Crystal & Space group & Theory & Volume of the conventional unit cell (hexagonal axes, Z = 3) [Å³] \\
\hline
KPa$_{2}$ScP$_{4}$ & R-3m & DFT-r2SCAN & 594.7 \\